Computed values

When monoclinic AgPd (C2/m, no. 12) is calculated with r²SCAN, the formation energy is -0.1 eV/atom.